According to WC, orthorhombic Co4CuAgAl2 (space group Cmmm, no. 65) (remark: another spin order may be lower) has a net moment of 4.38 μB per formula unit.

According to DFT (r2SCAN), tetragonal Co3PtAl4 (space group P4/mmm, no. 123) has a net moment of 0.19 μB per formula unit.

According to hybrid DFT (HSE06), orthorhombic Ca2InPN4 (space group Pmn21, no. 31) has a net moment of 0.00 μB per formula unit.

At the r²SCAN+U+rVV10 level, In3Ti2Cl9 (space group Cmc21) shows a net moment of 0.00 μB per formula unit.

According to r²SCAN+rVV10, PbVO3 (space group P4mm) (remark: other calculations of this phase find no net moment) has a net moment of 1.0 μB per formula unit.

At the r²SCAN+U+rVV10 level, tetragonal SrPbMn2Cl8 (space group I-4m2, no. 119) shows a net moment of 0.00 μB per formula unit.

At the DFT (r2SCAN) level, hexagonal BaNi3 (space group P63/mmc, no. 194) shows a net moment of 0.00 μB per formula unit.

According to r²SCAN+rVV10, rhombohedral AuAsS2 (space group R-3, no. 148) has a net moment of 0.00 μB per formula unit.

According to DFT (r2SCAN), hexagonal KW6N9 (space group P-62m, no. 189) has a net moment of 0.00 μB per formula unit.

At the HSEsol level, monoclinic MgZnBe4N4 (space group P2/m, no. 10) shows a net moment of 0.00 μB per formula unit.

At the DFT (r2SCAN) level, cubic Ti2FeRu (space group Fm-3m, no. 225) shows a net moment of 0.00 μB per formula unit.

At the DFT (r2SCAN) level, monoclinic PbLa24Ti11O60 (space group Pm, no. 6) shows a net moment of 0.00 μB per formula unit.

According to DFT (r2SCAN), rhombohedral MnGeN2 (space group R-3m, no. 166) (remark: not the ground state) has a net moment of 0.00 μB per formula unit.

According to DFT (r2SCAN), orthorhombic WRuB4 (space group Pmma, no. 51) has a net moment of 0.00 μB per formula unit.

At the r²SCAN+D4 level, trigonal Bi7ZnGe8Te20 (space group P3m1, no. 156) shows a net moment of 0.00 μB per formula unit.

According to rVV10, MnCo2Ga3 (space group P4/mmm) (remark: other calculations of this phase find no net moment) has a net moment of 2.36 μB per formula unit.